At the MACE-MPA-0 (machine-learned potential) level, Ta4SnC2P (P-6m2) shows a shear modulus (Hill average) of 112.3 GPa, a Young's modulus (Hill average) of 288.0 GPa, an elastic constant C11 of 378.5 GPa, an elastic constant C12 of 142.1 GPa, an elastic constant C13 of 153.6 GPa and an elastic constant C33 of 328.8 GPa.

At the HSE06 hybrid DFT level, 2H-YCuO2 (P63/mmc) shows a calculated band gap of 4.15 eV. Measurements on YCuO2 (phase not stated) find an optical gap of 3.5 eV.

According to r2SCAN+rVV10, Ca5Sb3F (I4/mcm) has a bulk over shear modulus of 1.48, a longitudinal sound speed of 4.61 km/s, a transverse sound speed of 2.74 km/s, a mean sound speed of 3.04 km/s, a Debye temperature of 300 K and a minimum lattice thermal conductivity of 0.62 W/(m K).

At the r2SCAN+U level, Nd3O12Ti4 (Pnma) (remark: 4f levels left out) shows an energy above hull of 0.0 meV/atom, a density of 5.90 g/cm³ and a net moment without 4f moments of 0.00 μB per formula unit.

At the DFT (PBEsol) level, BiO6SbSr (P312) (remark: without LO-TO splitting) shows a highest zone-center phonon frequency of 627 cm-1.

At the r2SCAN+rVV10 level, Fe2Te3Ti (P21/m) shows a calculated band gap of 0.00 eV.

At the HSE06 hybrid DFT level, Li3CaP2 (Immm) shows a calculated band gap of 1.53 eV.

According to HSE06 hybrid DFT, Ac4F2O2S3 (P-3m1) has a calculated band gap of 3.91 eV.